DFT results

r²SCAN gives MnAlSi (space group Pnma) a compression modulus of 191 GPa.
r²SCAN gives Ag2Ga2SeS3 (space group C2) a compression modulus of 65 GPa.
r2SCAN+U gives K14Cu12O13 (space group Pm-3m) a compression modulus of 25 GPa.
r2SCAN+rVV10 gives CsTbS2 (space group R-3m) a compression modulus of 48 GPa.